MnTe6Ti2 in C2/m / r2SCAN+SOC / μ_orb of Mn (spins ∥ b) 0.060 Bohr magnetons / μ_orb of Ti (spins ∥ b) -0.003 Bohr magnetons
KCaMoCl6 in P-31c / r2SCAN+SOC / Mo orbital moment for magnetization along the c axis -0.056 Bohr magnetons / m_orb(Mo) for M ∥ [1 −1 0] -0.057 Bohr magnetons
NiPd6V in P4/mmm / r2SCAN+SOC / Ni orbital moment for magnetization along the c axis 0.082 Bohr magnetons / Ni orbital magnetic moment (spin quantization axis along a) 0.098 Bohr magnetons
Y12Fe6Sn in Im-3 / r2SCAN+SOC / Y orbital magnetic moment (spin quantization axis along a) -0.003 Bohr magnetons / Fe orbital magnetic moment (spin quantization axis along a) 0.040 Bohr magnetons
CrNi2Rh5 in I4/mmm / r2SCAN+SOC / Cr orbital moment for magnetization along the c axis 0.010 Bohr magnetons / Ni orbital moment for magnetization along the c axis 0.071 Bohr magnetons / Ni orbital magnetic moment (spin quantization axis along a) 0.053 Bohr magnetons
Ta2Fe3Al in P63/mmc / r2SCAN+SOC / Fe orbital moment for magnetization along the c axis 0.053 Bohr magnetons / Fe orbital magnetic moment (spin quantization axis along a) 0.068 Bohr magnetons
KFe2Se3 in Cmcm / r2SCAN+SOC / m_L(Fe) with the spin axis along [1 0.02 0] 0.057 Bohr magnetons / Fe orbital moment for magnetization along the c axis 0.062 Bohr magnetons
YFeNiGe2 in I-4m2 / r2SCAN+SOC / Ni orbital moment for magnetization along the c axis 0.001 Bohr magnetons / m_orb(Ni) for M ∥ [1 −1 0] 0.006 Bohr magnetons
CoIr4Rh5 in P4/mmm / r2SCAN+SOC / Co orbital moment for magnetization along the c axis 0.077 Bohr magnetons / Co orbital magnetic moment (spin quantization axis along a) 0.067 Bohr magnetons
C6H4CuN6O2 in P2_1/m / r2SCAN+SOC / m_L(Cu) with the spin axis along [1 0 −0.49] 0.021 Bohr magnetons / μ_orb of Cu (spins ∥ b) 0.024 Bohr magnetons
Mn4NiPt5 in Pmmm / r2SCAN+SOC / μ_orb of Ni (spins ∥ b) 0.035 Bohr magnetons
Fe4MoTa in F-43m / r2SCAN+SOC / Mo orbital magnetic moment (spin quantization axis along a) -0.021 Bohr magnetons / Fe orbital magnetic moment (spin quantization axis along a) 0.046 Bohr magnetons
AuO6RhSr2 in C2/m / r2SCAN+SOC / μ_orb of Rh (spins ∥ b) 0.054 Bohr magnetons
Cl6PbV2 in P-31m / r2SCAN+SOC / V orbital moment for magnetization along the c axis -0.033 Bohr magnetons / m_orb(V) for M ∥ [1 −1 0] -0.031 Bohr magnetons
Y2MnO4(AsO4) in I-4m2 / r2SCAN+SOC / μ_orb of Mn (spins ∥ b) -0.021 Bohr magnetons
CoIrRh in P3m1 / r2SCAN+SOC / Co orbital moment for magnetization along the c axis 0.098 Bohr magnetons